Simulation summary

PdGaAl2 (P21/m) by r2SCAN -> second-order elastic constant C44 54.3 GPa, second-order elastic constant C55 20.5 GPa, second-order elastic constant C66 62.9 GPa, second-order elastic constant C15 1.4 GPa, second-order elastic constant C25 4.6 GPa, second-order elastic constant C35 -9.8 GPa
BaMgTe2 (R-3m) by PBEsol -> cell volume per atom 33.2 A^3/atom
Cu4Te5O12Cl4 (P4/n, no. 85) by r2SCAN -> ab-plane hole mass 28 m₀, hole eff. mass (c direction) 5.2 m₀
YLu3W4N12 (C2, no. 5) by r2SCAN -> calculated electronic band gap 2.45 eV
HfZrCN (P3m1, no. 156) by rMS-RPBEl -> density of states within about 0.4 eV of the Fermi energy 0.222 states/eV per atom
NaEu(C2O4)(SO3)·3H2O (P-1) by r2SCAN+rVV10 -> per-atom electron population of the occupied C(2p) states 1.9, normalized first moment of the occupied C 2p projected density of states about the VBM -6.90 eV, per-atom electron population of the occupied S(3p) states 2.1, normalized first moment of the occupied S 3p projected density of states about the VBM -5.01 eV, per-atom electron population of the occupied O(2p) states 4.8, normalized first moment of the occupied O 2p projected density of states about the VBM -3.76 eV
HfTiTe4 (P2/m), sheet, 2 layers by optB86b-vdW -> work function Φ 5.04 eV
amorphous Ge43Sb25Se32 by r2SCAN+rVV10 (remark: a learned potential made the glass; this method failed its lab check; its conductivities tend to be low) -> Allen–Feldman (AF) thermal conductivity at T = 300 K 0.189 W/mK, thermal diffusivity κ/(ρc) at 300 K 0.131 mm²/s
Ga8C4S2TeSe (Imm2) by HISS -> calculated electronic band gap 0.00 eV
LaB6/InAlAs2(110) interface by r2SCAN -> interfacial energy γ 1.17 J m-2
Mg0.367Zn0.633SiAs2 (I-42d, no. 122), random alloy by HSE06 -> calculated electronic band gap 1.80 eV
Zn6SSe2Te3 (Aem2, no. 39) by r2SCAN -> formation energy -0.69 eV atom⁻¹
GeSn (Sn content 3.125%)–Si0.46875Ge0.4375Sn0.09375 heterointerface grown on Ge(001) by HSE06 + spin-orbit coupling -> ΔEc (Si0.46875Ge0.4375Sn0.09375 relative to Ge0.96875Sn0.03125) -0.105 eV, ΔEv (Ge0.96875Sn0.03125 relative to Si0.46875Ge0.4375Sn0.09375) 0.279 eV, calculated band gap Eg of Ge0.96875Sn0.03125 0.614 eV, calculated band gap Eg of Si0.46875Ge0.4375Sn0.09375 0.788 eV
NaLiY2Te4 (P2/m) by r2SCAN -> r2SCAN band gap without spin-orbit coupling 1.42 eV
ordered CoSn0.5Ge0.5 (P2_1/c, no. 14) by r2SCAN -> rigidity modulus 64.8 GPa, modulus of elasticity in tension 169 GPa, Poisson's ratio ν 0.31, mass density 8.81 g/cc, hydrostatic bulk modulus 138 GPa, elastic anisotropy (universal index) 1.2
Ag2WO4 (Pnnm, no. 58) by r2SCAN with independent particles and HSE06's gap, where absorption reaches 1 per μm (remark: 0.49 eV above the gap) -> threshold energy hν for an absorption coefficient of 1 per micron 3.82 eV